1. Ca3HfN6Zr2 (space group #12): r²SCAN strongest IR peak position 244 cm-1, infrared intensity IIR of the strongest IR-active phonon 6631 km/mol, total intensity of the IR-active modes 24665 km/mol, highest LO frequency of the IR-active modes 615 cm-1
2. Ge2Pd2Sr (space group #129): r²SCAN unscreened plasma energy of the conduction electrons 5.09 eV, unscreened plasma energy (minimum over polarisation directions) 3.24 eV, lowest plasmon energy 12.69 eV, −ε1/ε2 at 633 nm 1.1, solar energy absorption of an opaque layer 31 %, visible transmittance T_vis at a film thickness of 10 nm 43 %